First-principles data

| Formula | Space group | Theory | Remark | Result |
|---|---|---|---|---|
| trigonal RbYScBr6 | #163 | HSE06 | - | max abs(m) in Sc atomic spheres 0.69 μB |
| triclinic Dy5V2O12 | #2 | HSE06 | 4f moments left out | max abs(m) in V atomic spheres 0.40 μB |